| Crystal | Symmetry | Case | Method | Remark | Result | expt. |
|---|---|---|---|---|---|---|
| titanium trisulfide | No. 63 | - | r2SCAN+D3(BJ) | without LO-TO splitting | maximum zone-center phonon frequency (no LO-TO splitting) 572 cm⁻¹ | TiS3 (type B, P21/m): highest zone-centre phonon = 559 cm⁻¹ (Ag diatomic stretching mode, Raman scattering) |
| Pd<sub>3</sub>Sr<sub>2</sub>AsP<sub>2</sub> | No. 71 | - | r²SCAN | - | unscreened free-electron (Drude) plasma energy 3.07 eV; smallest principal value of unscreened ħω_p 2.05 eV; lowest plasmon energy ħω_pl 14.33 eV; solar absorptance of an opaque sample 54 %; T<sub>lum</sub> (film thickness 10 nm) 44 %; hyperbolic spectral bandwidth Δ(ħω) 0.00 eV | - |
| Sn<sub>3</sub>PdAu<sub>4</sub> | No. 25 | - | PET-MAD-S 1.6 (machine-learned potential) | without LO-TO splitting | maximum zone-center phonon frequency (no LO-TO splitting) 176 cm⁻¹ | - |
| RhCoLa<sub>2</sub>O<sub>6</sub> | No. 12 | - | HSE06 | - | calculated band-gap energy 0.95 eV | - |
| Ga2Sc2AlN5 | R3m | - | PBEsol | - | calculated smallest direct gap 1.355 eV | - |
| CaYIrPd | F-43m | - | r²SCAN | - | absorption cross section per unit volume of a small sphere in water from 400 to 700 nm 27 μm²/μm³; absorption cross section per unit volume of a small sphere in water from 700 to 1350 nm 4.1 μm²/μm³ | - |
| C<sub>7</sub>H<sub>5</sub>Br<sub>2</sub>NS | No. 14 | - | r2SCAN+rVV10 | - | electron eff. mass (7° off the (100) normal) 1.7 m_0; electron effective mass along the b axis 3.3 m_0; electron effective mass in a direction tilted 7 degrees from the c axis 11 m_0 | - |
| Y<sub>3</sub>LiS<sub>4</sub> | No. 221 | - | r²SCAN | - | position of the reflectivity dip 470 nm; reflectivity at the dip 4 % | - |
| AlIn<sub>2</sub>As<sub>3</sub> | No. 119 | Cr<sub>In</sub> | r2SCAN+rVV10 with HSE06 band edges | - | (1+/0) level relative to the valence band maximum 0.05 eV; (1+/0) level's depth below the conduction band minimum 1.07 eV; (0/1-) level relative to the valence band maximum 0.88 eV; (0/1-) level's depth below the conduction band minimum 0.24 eV | - |
| Ga<sub>4</sub>ZnCa<sub>5</sub> | No. 123 | - | r²SCAN | - | ε′(633 nm) -10; imaginary part of the dielectric function at 633 nm 9.8 | - |
| Mg<sub>4</sub>SiGeO<sub>8</sub> | No. 82 | - | RS-DDH | - | calculated band-gap energy 7.35 eV | - |
| CrFeMgO<sub>4</sub> | No. 91 | - | r2SCAN+U | - | shear modulus G 74.7 GPa; modulus of elasticity 197 GPa; lateral contraction ratio ν 0.32; ρ<sub>calc</sub> 4.39 g/cc; bulk modulus 180 GPa; elastic anisotropy index Aᵁ 0.52 | - |
| wurtzite gallium nitride | - | nearest-neighbor Cd<sub>Ga</sub>–As<sub>N</sub> pair | HSE06 | As_N–Cd_Ga(+3) can rearrange into a lower defect; As_N–Cd_Ga can rearrange into a lower defect | complex binding energy for (As<sub>N</sub>–Cd<sub>Ga</sub>)<sup>•••</sup> formed from As<sub>N</sub><sup>•</sup> + Cd<sub>Ga</sub><sup>•</sup> + h⁺ (> 0 is attractive) 1.76 eV | - |
| magnesium telluride | No. 166 | biaxially strained by +1% in the (0001) plane | HSE06+D3(BJ) | - | wavenumber of the lowest-lying optical phonon at the Brillouin zone centre (negative if imaginary) 63.59 cm⁻¹ | - |
| BaAt<sub>2</sub>·2H<sub>2</sub>O | No. 15 | - | r²SCAN | - | effective mass of holes in the c direction 0.35 m_0; hole effective mass along b 2.2 m_0; hole effective mass perpendicular to the bc plane 23 m_0 | - |
| Sr2InSbO6 | P21/c | - | r²SCAN | - | optical dielectric constant 3.94; ionic dielectric constant 11.4; index of refraction (n) 1.99; optical birefringence 0.008; sub-bandgap reflectance 0.109; α<sub>el</sub> 15.8 Å³ per formula unit | - |
| BaKP | No. 216 | - | HSE06+BSE | - | binding energy E<sub>b</sub> of the lowest-energy direct exciton 0.410 eV | - |
| Ir<sub>2</sub>Ac<sub>4</sub>Se | No. 166 | - | r2SCAN+rVV10 | - | DOS at E<sub>F</sub> with SOC 0.20 per eV per atom | - |
| Pd<sub>2</sub>LaGeSb | No. 129 | - | r²SCAN | - | DOS at E<sub>F</sub> with SOC 0.38 per eV per atom | - |
| CaScSb | I4/mmm | - | r2SCAN+rVV10 | - | CIE 1976 lightness 64; CIELAB a* (+ red, − green) -4; CIELAB b* (+ yellow, − blue) -10; chroma C* 10 | - |
| Cu2MnSnTe2S2 | C2 | - | r²SCAN | - | electron occupation of the 5p subshell per tin atom 2.1; electron occupation of the 5s subshell per tellurium atom 1.8; occupied Te 5s band center relative to the valence band maximum -11.59 eV; electron occupation of the 5p subshell per tellurium atom 4.6; occupied Te 5p band center relative to the valence band maximum -3.03 eV; electron occupation of the 3p subshell per sulfur atom 4.8 | - |
| DyKS<sub>2</sub> | No. 166 | - | r2SCAN+rVV10 | - | m<sub>h</sub>* (ab plane) 0.61 m_0; effective mass of holes in the c direction 3.6 m_0 | - |
| AlFe<sub>4</sub>W | No. 216 | - | r²SCAN | metallic, and in good metals electrons carry most of the heat | Pugh's ductility index (B/G) 1.69; P-wave velocity V<sub>P</sub> 5.72 km s⁻¹; shear-wave speed c<sub>s</sub> 3.29 km s⁻¹; average sound velocity 3.65 km s⁻¹; Debye temperature T<sub>D</sub> 467 K; theoretical minimum κ<sub>L</sub> 1.3 W/(m·K) | - |
| C<sub>4</sub>H<sub>12</sub>Si | No. 62 | 2 GPa | rVV10 | - | hole conductivity effective mass (directional harmonic mean) 1.627 m_0 | - |